r²SCAN+DMFT at 600 K with a fixed double counting run on Ga1 Mn5 [Cmmm] finished: resistivity change with the assumed scattering rate scaled by 0.1 = 1 %, DMFT-calculated S²/ρ in the PM phase at 600 K = 0.0 μW/(cm K²), electronic thermal conductivity κ_e in the paramagnetic state at 600 K from DMFT = 8.7 W/mK